CuAuTa2Se5 [Pm, monoclinic] by r2SCAN+rVV10 → density 8.45 g/cm³, energy above competing phases 117 meV/atom, cohesive energy 4.83 eV/atom, states at Fermi level 0.23 per eV per atom
Se0.938Fe0.062O2 [P42/mbc, tetragonal], random mixed crystal by r2SCAN+rVV10 (remark: The cell didn't keep the structure that is given, since its atoms moved up to 1.2 Å from their sites and it was strained by 5%, so its values are those of a distorted form) → formation energy -0.8 eV/atom
Ir2Te3S [P63/mmc, hexagonal], spin-unpolarized by r2SCAN+rVV10 → density 9.76 g/cm³, cohesive energy 4.60 eV/atom, states at Fermi level 0.311 per eV per atom
tetragonal Mn2Au (001) deposited on SiC (110) (F-43m) by r2SCAN+rVV10 (remark: this method failed a lab check: work of separation) → work of separation 3.01 J/m²
Ta2Nb2GeSi [P4mm] by r2SCAN-L → density of states within about 0.2 eV of the Fermi level 0.492 states/eV per atom
Ir3Se2Te4 [C2/m, monoclinic], +1.5% axial strain along [100] at fixed cross-section by r2SCAN → mean distance to the nearest neighbour 2.589 Å, shortest distance from Te to its first shell of neighbours 2.619 Å, longest distance from Te to its first shell of neighbours 2.885 Å
TaTe3 [P21/m] by r2SCAN+rVV10 → resistivity times mean free path along worst axis 505 ×10⁻¹⁶ Ω m²
cubic LiCl (100)/tetragonal BaTiO3 (100) by r2SCAN+rVV10 with HSE06 band edges → valence offset (film less substrate) 0.0935 eV, conduction offset (film less substrate) 4.70 eV
ZrTiCo [Imma] by r2SCAN, for the best-conducting or the mean polarisation (remark: above a zero of ε1 at 0.39 eV that is too damped to count) → energy of the lowest plasmon for the best-conducting or the mean polarisation 17.15 eV
URuS3 [Pnma, orthorhombic] by r2SCAN shifted to the HSE06 gap → refractive index at 589 nm (along a) 4.98, refractive index at 589 nm (along b) 4.50, refractive index at 589 nm (along c) 3.58
hexagonal Ti2GaC (10-10) deposited on rhombohedral GeTe (11-20) by r2SCAN+rVV10 → shortest distance across 2.01 Å, interface dipole -0.57 eV
BaCuPuS3 [Cmcm, orthorhombic] by HSE06 → calculated band gap 1.1 eV